compound	symmetry	case	measured	theory	remark	compression modulus [GPa]
Bi₃Te₂Se	P3̄m1	-	-	r²SCAN+rVV10	-	34
CdGeTeO₆	P312	-	-	DFT (r2SCAN)	-	139
HfTiSi₂	Pmn2₁	-	-	DFT (r2SCAN)	-	157
InBiTe₂	R3m	-	-	DFT (LDA)	-	34
Li3(TeO3)(OH)	P21/m	-	-	r²SCAN+rVV10	-	35
La₂Pt₄P₃	I4̄m2	-	-	DFT (r2SCAN)	-	150
TlHfTe2	P-3m1	-	-	r²SCAN+rVV10	-	41
FeNi₄Ir₂	C2/m	-	-	DFT (r2SCAN)	-	236
Nd₂Te	I4/mmm	-	-	r²SCAN+rVV10	-	64
C₁₀H₅FN₂	P1̄	-	-	r²SCAN+rVV10	-	13
CaRh₆Si₃As	P6̄m2	-	-	DFT (r2SCAN)	-	200
VCl₃	P1̄	-	-	r²SCAN+U+rVV10	-	21
HfFeRhGa	F4̄3m	-	-	DFT (r2SCAN)	-	174
Ba₂CaSnSe₄	P2/m	-	-	r²SCAN+rVV10	-	47
bertrandite (Be₄Si₂O₇(OH)₂)	-	-	bulk modulus = 70 GPa (bertrandite, single crystal, isothermal, static compression)	rev-vdW-DF2	-	71
CaPtAs₂	Cmcm	-	-	PET-OMat-S (machine-learned potential)	-	83
LaAgGe₂Al	I4̄m2	-	-	DFT-PBEsol	-	85
BaTaSbO₆	P312	-	-	DFT (r2SCAN)	-	94
Y₂Zr₂N₃	R3̄m	-	-	DFT-PBEsol	-	146
SiS	C2/c	-	-	r²SCAN+rVV10	-	39
C7H6CuN4	Cmcm	-	-	r²SCAN+rVV10	-	26
Tl₃In₂Cl₂Br₃	Cm	-	-	DFT-PBEsol	-	22
Ba₂CuAu₃Ge₄	P4̄m2	-	-	DFT (r2SCAN)	-	74
SrPd₃Au₂	P6/mmm	-	-	DFT (r2SCAN)	-	113
LaIr₂O₆	P3̄1m	-	-	DFT (r2SCAN)	-	151
YC	C2/m	-	-	r²SCAN+rVV10	-	68
Sc2NiPd	P4/mmm	-	-	hybrid DFT (HSE06)	-	115
YRhBC	P4/nmm	-	-	PET-OMat-S (machine-learned potential)	-	164
ZnAg3	Pm-3m	-	-	DFT (r2SCAN)	-	104
CrMn₂Pt	Fm3̄m	-	-	DFT-PBEsol	doubtful	143
K₃Ir₂O₆	R3̄	-	-	DFT (r2SCAN)	-	59
Tl₂S	P3̄m1	constrained to the Tl₂Se lattice	-	DFT (r2SCAN)	-	12